DFT results

At the SevenNet-0 (machine-learned potential) level, KMgZn3AsO3 in Amm2 shows a conventional cell volume of 323.2 Å³ and a number of atoms in the cell of 18.
At the r²SCAN level, AgMgBi in C2/m shows a conventional cell volume (Z = 4) of 299.8 Å³.
According to HSE06, Ce3ZrO8 in P4/mmm has a conventional cell volume (Z = 1) of 150.1 Å³ and a volume per atom of 12.51 Å³.
According to MACE-MPA-0 (machine-learned potential), Ba2ScTaO6 in Pmm2 has a conventional cell volume of 145.4 Å³ and a number of formula units Z of 1.